Simulation summary

compound & space group & method & result \\
\hline
Sc2TiO & P6_3/mmc & DFT (PBEsol) & cell volume (Z = 2) 123.9 Å³ \\
GdGa2 & P6/mmm & PET-OMat-S (machine-learned potential) & cell volume (3 atoms) 64.89 Å³; volume per atom 21.63 Å³ \\
Ca4YScN4 & P3m1 & r2SCAN meta-GGA & unit cell volume (10 atoms) 189.1 Å³; volume per atom 18.91 Å³ \\
HfTiCN & R3m & DFT (PBEsol) & cell volume V (hexagonal axes) 129.0 Å³; number of atoms in the cell 12 \\